First-principles data

Al1 Li1 O6 Si2 [C222] was studied in SevenNet-0 (machine-learned potential), where its unit cell volume (Z = 2) equals 267.8 Å³ and its volume per atom equals 13.39 Å³.
O2 Sr1 Zn1 [R-3m] was studied in PBEsol+U, where its unit-cell volume (hexagonal axes) equals 217.8 Å³, its number of atoms in the cell equals 12 and its volume per atom equals 18.15 Å³.
Au1 Co1 P1 [P4/nmm] was studied in HSE06, where its cell volume equals 82.98 Å³, its number of atoms in the cell equals 6 and its volume per atom equals 13.83 Å³.
Si2CGe [Fmm2] was studied in HSE06, where its unit-cell volume equals 260.6 Å³, its number of atoms in the cell equals 16 and its volume per atom equals 16.29 Å³.
Within PET-OMat-S (machine-learned potential), Cu2 S3 Si1 [Cmc21] is found to have a cell volume (24 atoms) of 427.5 Å³.
Cu1 Fe2 Mo1 Pt4 [P4/mmm] was studied in PBEsol, where its unit cell volume equals 110.1 Å³, its number of formula units Z equals 1 and its volume per atom equals 13.76 Å³.
Within PBE, Fe4GeSi3 [R3] is found to have a volume of the unit cell (hexagonal axes) of 273.1 Å³ and a number of formula units Z of 3.
GaSb3Se3Te3 [Cm] was studied in PBE+D3(BJ), where its unit cell volume equals 549.0 Å³ and its number of atoms in the cell equals 20.
La2TiNiO6 [P4/mmm] was studied in PBEsol, where its cell volume V equals 115.2 Å³ and its number of atoms in the cell equals 10.
Within r2SCAN, Ga1 Pd2 Sr1 [Pmmn] is found to have a volume of the unit cell (Z = 2) of 175.4 Å³.
Within r2SCAN, Fe1 Ir1 Rh3 [P21/m] is found to have a volume of the unit cell (Z = 2) of 136.0 Å³ and a volume per atom of 13.60 Å³.
Fe1 Mn1 Rh2 [P4/mmm] was studied in PBEsol, where its cell volume V (Z = 1) equals 52.12 Å³.
Within PET-OMat-S (machine-learned potential), Al2 Ru3 Ta1 [Cmmm] is found to have a volume of the conventional unit cell (Z = 2) of 172.8 Å³.
Within PBEsol, B2 WMo [Pm-3m] is found to have a unit-cell volume of 31.07 Å³, a number of atoms in the cell of 2 and a volume per atom of 15.54 Å³.
Within PET-MAD-S 1.6+D3(BJ) (machine-learned potential), Al3 As3 Bi1 In1 [Cm] is found to have a volume of the unit cell of 417.1 Å³ and a number of atoms in the cell of 16.
Al1 Fe6 Si1 [P4/mmm] was studied in r2SCAN, where its cell volume (Z = 1) equals 93.84 Å³.
C4 Sc1 Ta3 [Cmmm] was studied in r2SCAN, where its unit cell volume (Z = 2) equals 181.0 Å³.
Al1 Lu1 O3 [P21/m] was studied in PBEsol, where its cell volume (10 atoms) equals 110.2 Å³.
Within PET-OMAD-S (machine-learned potential), Ga1 In1 N2 [R3m] is found to have a volume of the unit cell (hexagonal axes) of 161.2 Å³ and a number of formula units Z of 3.
Bi3 P1 Pd8 [Cm] was studied in HSE06, where its cell volume V equals 426.5 Å³ and its number of atoms in the cell equals 24.
Within r2SCAN, Mo3 Nb1 O11 [Cm] is found to have a volume of the conventional unit cell of 415.8 Å³ and a number of atoms in the cell of 30.
Within LDA, AlYZn2 [Fm-3m] is found to have a unit cell volume (16 atoms) of 270.5 Å³ and a volume per atom of 16.90 Å³.
Within r2SCAN, Ac1 As4 P1 Zn2 [I-42m] is found to have a cell volume V (Z = 2) of 375.5 Å³ and a volume per atom of 23.47 Å³.
Within N12, Hg3 Mg2 Se3 Te2 [R3m] is found to have a volume of the unit cell (hexagonal axes) of 913.2 Å³ and a number of atoms in the cell of 30.
Within r2SCAN+rVV10, Rb2AgFeCl6 [R-3m] is found to have a unit cell volume (hexagonal axes) of 1571 Å³ and a number of atoms in the cell of 60.
Pb1 Se1 [C2/m] was studied in rVV10, where its unit cell volume equals 259.9 Å³ and its number of formula units Z equals 4.
Within r2SCAN, Ga1 Ge1 V4 [P4/mmm] is found to have a unit-cell volume of 83.16 Å³, a number of atoms in the cell of 6 and a volume per atom of 13.86 Å³.
Within r2SCAN+rVV10, MgAl2Se4 [Pc] is found to have a unit cell volume of 352.0 Å³ and a number of atoms in the cell of 14.
Within r2SCAN, Y3GaN2 [P63/mmc] is found to have a cell volume of 216.5 Å³ and a number of atoms in the cell of 12.
Cu3 Ir1 [P63/mmc] was studied in PBEsol, where its unit cell volume (8 atoms) equals 96.68 Å³.
Bi3 Eu4 [I-43d] was studied in r2SCAN+rVV10, where its unit cell volume (Z = 4) equals 943.9 Å³.
Within r2SCAN, Ba1 O6 Ta2 [Pbam] is found to have a unit cell volume (18 atoms) of 249.5 Å³.